Sr2AgAu in Pmc21 by r²SCAN → reflectance at 450 nm 51 %, reflectance at 550 nm 56 %, reflectance at 633 nm 60 %, reflectance at 650 nm 61 %
tetragonal Ba3SiO5 in I4/mcm, No. 140 by r²SCAN → bulk modulus 83 GPa